Computed values

At the r2SCAN+rVV10 level, LiYI4 [P2/m] shows an energy above the convex hull of 10 meV/atom, an E_coh of 3.49 eV/atom, a crystallographic density D_x of 4.53 g/cm^3 and an energy of formation including the spin-orbit interaction of -1.510 eV/atom.